Formula  Space group  Method  Imaginary part of the interband dielectric function at 0.5 eV  Imaginary part of the interband dielectric function at 0.75 eV  Imaginary part of the interband dielectric function at 1 eV  Imaginary part of the interband dielectric function at 1.25 eV  Imaginary part of the interband dielectric function at 1.5 eV  Imaginary part of the interband dielectric function at 2 eV
SrAu2Al2  I4/mmm  DFT (r2SCAN)  51  28  16  16  23  17